* SnVS3Se (P3m1): r2SCAN+D3(BJ) total magnetic moment per atom 0.19 Bohr magnetons per atom
* Li4Pd3Ga (Im-3m, #229): r2SCAN meta-GGA total magnetic moment per atom 0.00 Bohr magnetons per atom
* Ge3Se4 (R-3m): r2SCAN+D3 total magnetic moment per atom 0.00 Bohr magnetons per atom
* Rb2AgPuCl6 (I4/m, #87): r2SCAN+rVV10 total magnetic moment per atom 0.50 Bohr magnetons per atom
* Ag2HgSnTe4 (I-4, #82): r2SCAN+rVV10 total magnetic moment per atom 0.00 Bohr magnetons per atom
* Sc9In3O2 (P-3m1, #164): r2SCAN meta-GGA total magnetic moment per atom 0.27 Bohr magnetons per atom
* Ba8RhCu2 (C2/m, #12): r2SCAN+rVV10 total magnetic moment per atom 0.08 Bohr magnetons per atom
* Ti6Pd5Pt (Cmmm): r2SCAN meta-GGA total magnetic moment per atom 0.00 Bohr magnetons per atom
* SrCu(TeO3)2 (C2/c): r2SCAN+U total magnetic moment per atom 0.00 Bohr magnetons per atom
* 1T-vanadium diselenide (P-3m1, #164): r2SCAN+rVV10 total magnetic moment per atom 0.36 Bohr magnetons per atom
* Cs2LaPd5As2 (I4/mmm, #139): r2SCAN meta-GGA total magnetic moment per atom 0.00 Bohr magnetons per atom
* Sc2TiZnC (P4/mmm, #123): r2SCAN meta-GGA total magnetic moment per atom 0.00 Bohr magnetons per atom
* Na2VS2F (C2/m, #12), +2.25% shear, axes [010] and [100]: DFT (PBEsol) total magnetic moment per atom 0.00 Bohr magnetons per atom
* Ba2GaSi (Amm2, #38): r2SCAN meta-GGA total magnetic moment per atom 0.15 Bohr magnetons per atom
* TaMo2 (P4/mmm, #123): r2SCAN meta-GGA total magnetic moment per atom 0.00 Bohr magnetons per atom
* BaCuTe2 (P4/nmm, #129): r2SCAN meta-GGA total magnetic moment per atom 0.00 Bohr magnetons per atom